DFT results

formula; symmetry; case; method; remark; result
TeZr; P4/nmm; -2.4% biaxial strain in the (001) plane; HSE06+D3(BJ); doubtful; strain energy 20.68 meV atom⁻¹
N₆Zr₅; C2/m; -; DFT-r2SCAN; -; net magnetic moment μ 0.0 μB/atom
B₈MnV₅; C2; -; DFT-r2SCAN; -; "D(E) averaged from about 0.4 eV below to about 0.4 eV above EF 0.355 states/eV per atom; spin polarization near the Fermi level 2.61 %; largest local magnetic moment (spin contribution) 2.297 μB"
TiVW; I4mm; -; SevenNet-l3i5 (machine-learned potential); -; cell volume per atom 15 Å³/atom
MgSc2Fe; P4/mmm; (110) surface, 11.0 Å film; HSEsol; -; D(E) averaged from about 0.2 eV below to about 0.2 eV above EF 0.523 states/eV per atom
ordered Ba₀.₅Ca₀.₅F₂; Cmc2₁; -; DFT-r2SCAN; -; compression modulus 47 GPa
double perovskite Ba₂LuNbO₆; -; -; DFT-r2SCAN; -; bulk modulus under hydrostatic loading 154 GPa
Ru4Ir3; P63/m; -; DFT-r2SCAN; -; "unscreened Drude plasma energy 6.47 eV; minimum unscreened plasma energy over polarizations 5.77 eV; opaque-surface solar absorptance α_sol 28 %; visible light transmittance of a 10 nm film 7 %; hyperbolic window width 0.00 eV; ⟨ε2^inter⟩ (800–2500 nm) 52"
Ca2HfO4; Pbam; -; DFT-r2SCAN; -; net magnetic moment μ 0.0 μB/atom
beta-tridymite O₂Si; -; -; DFT-r2SCAN; -; "elastic constant C11 242 GPa; elastic constant C12 132 GPa; elastic constant C13 99.8 GPa; elastic constant C33 272 GPa; elastic constant C44 49.1 GPa"
V₃Ge in contact with GaN(101̄0); -; -; DFT-r2SCAN; -; interfacial energy γ 1.80 J/m²
AgCu3Mn4O12; Im-3; -; r²SCAN+U; -; "ε2^inter(3 eV) 8.5; ε2^inter(5 eV) 6.5"
Ta5WMo4; P4/mmm; -; DFT-r2SCAN; -; ρ × λ (worst axis) 11.2 ×10⁻¹⁶ Ω m²
antiperovskite ClNa₃O; -; electron carriers; HSE06 with spin–orbit coupling; -; "S at carrier concentration 1e+18 cm⁻³ and T = 300 K -370 μV/K; S at carrier concentration 1e+19 cm⁻³ and T = 300 K -183 μV/K; S at carrier concentration 1e+20 cm⁻³ and T = 300 K -54 μV/K"
Ir₂La₆SSe₃; C2/m; -; r²SCAN+rVV10; -; "NN La–Ir separation 2.81 Å; NN La–S separation 3.00 Å; NN La–Se separation 3.07 Å"
Ba₂O₆WZr; I4/mmm; -; r²SCAN+U; -; "barium 5p occupation number per atom 5.9; mean energy of the filled barium 5p states measured from the valence band edge -12.63 eV; zirconium 4d occupation number per atom 1.9; mean energy of the filled zirconium 4d states measured from the valence band edge -4.88 eV; tungsten 5d occupation number per atom 3.5; mean energy of the filled tungsten 5d states measured from the valence band edge -4.04 eV"
Y3Ag4Si4; Immm; -; DFT-r2SCAN; -; "Y-4d N(EF) per eV per Y atom 0.70; Ag-4d N(EF) per eV per Ag atom 0.069; Si-3p N(EF) per eV per Si atom 0.30"
NiPt₂Y; P4/mmm; -; DFT-r2SCAN; -; "elastic constant C11 241 GPa; elastic constant C12 118 GPa; elastic constant C13 131 GPa; elastic constant C33 258 GPa; elastic constant C44 82.9 GPa; elastic constant C66 96.5 GPa"
C₈H₉F₈N₄NiP; P4/nmm; -; r²SCAN+rVV10; -; me* 4.50 m_0
Cu₂SY₆; P2₁/c; -; DFT-r2SCAN; -; DOS at the Fermi level 0.82 per eV per atom
AlC₂Sr(112̄6) slab; R3̄m; -; DFT-r2SCAN; perhaps lowered by a distortion; E_surf 0.8 J/m²
BaCsPS₄; Pnma; -; r²SCAN+rVV10; -; "elastic constant C11 37.9 GPa; elastic constant C12 10.7 GPa; elastic constant C13 24.9 GPa; elastic constant C22 56.9 GPa; elastic constant C23 14.4 GPa; elastic constant C33 39.5 GPa"
Nb₅RhTi₂; Pbam; -; DFT-r2SCAN; -; "ε2^inter(3 eV) 18; ε2^inter(5 eV) 13"
Lu₂O₆S; C2/c; -; DFT-r2SCAN; -; "NN S–O separation 1.46 Å; NN Lu–O separation 2.20 Å"
AuCd₂La; Cmcm; -; DFT-r2SCAN; -; Fermi-level DOS including spin-orbit effects 0.49 per eV per atom
AlHf₆Sn; P4/mmm; -; DFT-r2SCAN; -; "ratio of absorption cross-section to particle volume for a small sphere suspended in water at wavelengths of 400 to 700 nm 15 μm²/μm³; ratio of absorption cross-section to particle volume for a small sphere suspended in water at wavelengths of 700 to 1350 nm 4.0 μm²/μm³"
Co4Pt5Cu; P4/mmm; +1% biaxial strain in the (001) plane; DFT-HSE06; -; "D(E) averaged from about 0.2 eV below to about 0.2 eV above EF 0.374 states/eV per atom; spin polarization near the Fermi level -40.05 %; largest local magnetic moment (spin contribution) 2.390 μB"
AgAu₂Ca₈; Cm; -; DFT-r2SCAN; -; "NN Ca–Au separation 3.00 Å; NN Ca–Ag separation 3.18 Å"
ZrTiGa6; P4/mmm; -; DFT-r2SCAN; -; "average partial charge on zirconium by Bader partitioning 1.29 e; average partial charge on titanium by Bader partitioning 1.19 e; average partial charge on gallium by Bader partitioning -0.41 e"
AgGa₂PTe₂; I4̄m2; -; SevenNet-0 (machine-learned potential); -; compression modulus 45 GPa
PaOBrCl; R3m; -; r²SCAN+rVV10; -; E_form -2.7 eV atom⁻¹
Ca₂Li₃O₆Ta; C2/m; -; DFT-HSE06; -; calculated energy gap 6.1 eV